Task: estimate the r2SCAN+rVV10 result for the (201) surface of NaSn3Te4 (space group Cmmm).
Answer: WF 4.65 eV

Task: estimate the DFT (PBEsol) result for the (010) surface of LaZn2GaGe (space group Imm2) (4.3 Å film).
Answer: WF 4.28 eV

Q: What does r2SCAN meta-GGA give for the (001) facet of La-Rh-Sn compound La2Rh2Sn (space group P4/mbm, No. 127)?
A: The WF is 2.19 eV.

Task: estimate the r2SCAN meta-GGA result for the (001) facet of MgTi4N5 (magnesium titanium nitride) (space group I4/m, No. 87).
Answer: WF 2.68 eV

Q: What does r2SCAN meta-GGA give for the (100) facet of Fe-Co-Ga compound FeCo3Ga2 (space group P4/mmm, No. 123) (terminated by 3 Co over FeGa2)?
A: The WF is 4.16 eV.

Q: What does r2SCAN meta-GGA give for the (10-10) facet of Ti-Pt-Ga compound TiPtGa (space group P63/mmc, No. 194) (terminated by PtGa over 2 Ti)?
A: The WF is 5.10 eV.

Task: estimate the WC result for the (100) facet of Nb2WSi2 (niobium tungsten silicide) (space group P4/mbm, No. 127) (9.8 Å thin film).
Answer: WF 4.15 eV

Q: What does r2SCAN meta-GGA give for the (001) facet of VNiSi (vanadium nickel silicide) (space group Pnma, No. 62) (terminated by V over Si)?
A: The WF is 4.19 eV.

Task: estimate the r2SCAN meta-GGA result for the (001) surface of LaScSi (space group I4/mmm) (ending in La over Si).
Answer: WF 2.28 eV

Task: estimate the r2SCAN meta-GGA result for the (100) facet of HoPt2Si (holmium platinum silicide) (space group Pnma, No. 62) (terminated by Ho over Si).
Answer: WF 2.92 eV

Task: estimate the r2SCAN meta-GGA result for a Sc6Se5S(131) slab (space group C2/m, No. 12) (terminated by Sc over Sc4Se5S).
Answer: WF 2.93 eV

Q: What does r2SCAN meta-GGA give for the (11-20) facet of Ba-Sr compound Ba3Sr (space group P-6m2, No. 187) (4.3 Å thin film)?
A: The WF is 2.31 eV.

Q: What does r2SCAN meta-GGA give for the (101) facet of LuMnSi (lutetium manganese silicide) (space group Pnma, No. 62)?
A: The WF is 3.36 eV.

Task: estimate the r2SCAN meta-GGA result for the (103) facet of SrMnRhGe2 (strontium manganese rhodium germanide) (space group I-4m2, No. 119) (terminated by Rh over Ge).
Answer: WF 3.92 eV

Task: estimate the r2SCAN meta-GGA result for the (10-10) surface of Ba5Al5Si (space group P-6m2) (ending in 2 Ba over 2 Al).
Answer: WF 2.44 eV

Q: What does r2SCAN meta-GGA give for the (100) facet of Ho2CdGe2 (holmium cadmium germanide) (space group P4/mbm, No. 127) (terminated by a half layer of Cd over Ge)?
A: The WF is 4.08 eV.

Task: estimate the r2SCAN meta-GGA result for the (001) facet of YSc2O4 (yttrium scandium oxide) (space group Cmcm, No. 63).
Answer: WF 3.64 eV

Q: What does r2SCAN meta-GGA give for the (001) facet of NaYIr3Si3 (sodium yttrium iridium silicide) (space group P4/nmm, No. 129)?
A: The WF is 2.01 eV.

Task: estimate the DFT (PBEsol) result for a Co2SrPAs(100) slab (space group I4mm, No. 107) (5.7 Å thin film).
Answer: WF 3.94 eV

Task: estimate the r2SCAN meta-GGA result for the (110) surface of L12 MgAg3 (space group Pm-3m) (ending in half a plane of Ag over MgAg).
Answer: WF 4.08 eV

Q: What does HSE03 give for the (11-20) surface of CoAl (space group P3m1) (8.0 Å film)?
A: The WF is 4.17 eV.

Task: estimate the r2SCAN meta-GGA result for the (111) facet of Ru-Mn-Al compound Ru2MnAl (space group Fm-3m, No. 225) (terminated by Mn over Ru).
Answer: WF 4.08 eV

Task: estimate the r2SCAN meta-GGA result for the (210) facet of Fe-Co-Al compound Fe3CoAl4 (space group Cmmm, No. 65).
Answer: WF 4.70 eV

Q: What does HSE06 hybrid DFT give for the (001) facet of ZrCoSi (zirconium cobalt silicide) (space group Pnma, No. 62) (10.6 Å thin film)?
A: The WF is 3.31 eV.

Q: What does r2SCAN meta-GGA give for a filled skutterudite Fe4PrSb12(111) slab (terminated by 3 Sb (out of PrSb6) over 3 Sb)?
A: The WF is 4.62 eV.

Task: estimate the r2SCAN meta-GGA result for the (10-14) facet of MnNi3Ge2 (manganese nickel germanide) (space group P63/mmc, No. 194).
Answer: WF 4.61 eV

Q: What does r2SCAN meta-GGA give for the (010) facet of V-Pd-Pt compound V2PdPt3 (space group Pmm2, No. 25) (terminated by VPdPt over VPt2)?
A: The WF is 4.62 eV.

Q: What does r2SCAN+rVV10 give for the (001) facet of ThSi (thorium silicide) (space group Pnma, No. 62)?
A: The WF is 3.20 eV.

Task: estimate the r2SCAN meta-GGA result for the (131) facet of Fe2CoB2 (iron cobalt boride) (space group Cmmm, No. 65).
Answer: WF 4.44 eV

Task: estimate the r2SCAN meta-GGA result for the (10-12) facet of LuAuSi (lutetium gold silicide) (space group P-6m2, No. 187) (terminated by Au over Au and 2 Lu).
Answer: WF 4.17 eV

Task: estimate the r2SCAN meta-GGA result for the (001) facet of Ho3CrB7 (holmium chromium boride) (space group Cmcm, No. 63) (terminated by B over B and HoCrB).
Answer: WF 4.27 eV

Q: What does r2SCAN meta-GGA give for the (021) facet of Fe-Ru-Ga compound FeRuGa6 (space group Cmmm, No. 65) (non-spin-polarized)?
A: The WF is 4.26 eV.